Simulation summary

## orthorhombic TiNb4Mo3 (No. 47)
r²SCAN results
net magnetic moment: 0.00 μB/atom

## orthorhombic NpBPO (No. 26)
r²SCAN results
net magnetic moment: 0.00 μB/atom

## La5Al12 (I-4m2)
r²SCAN results
net magnetic moment: 0.00 μB/atom

## monoclinic Li3Pa2ZrSe6 (No. 12)
r²SCAN results
net magnetic moment: 0.00 μB/atom

## Sr4MnTiO8 (Cmmm)
r²SCAN+U results
net magnetic moment: 0.00 μB/atom

## triclinic Cd2Mn2SSe3 (No. 1)
AK13 results
net magnetic moment: 0.00 μB/atom

## orthorhombic BaGd2Te4 (No. 62)
r²SCAN+rVV10 results
net magnetic moment: 0.00 μB/atom

## monoclinic CuCrHfS4 (No. 3)
r²SCAN results
net magnetic moment: 0.00 μB/atom

## Rb2NbBr5Cl (I4mm)
r²SCAN+rVV10 results
net magnetic moment: 0.00 μB/atom

## monoclinic Nb2Cr2C3 (No. 12)
GGA-PBEsol results
net magnetic moment: 0.00 μB/atom

## orthorhombic Ba3GeO4 (No. 31)
r²SCAN+rVV10 results
net magnetic moment: 0.00 μB/atom

## SrMn3I8 (R-3m)
r²SCAN+U+rVV10 results
net magnetic moment: 0.00 μB/atom